Calculations on hcp Ru (space group P63/mmc) with LDA yield a lowest optical phonon at the zone centre (negative if imaginary) of 199.7 cm⁻¹.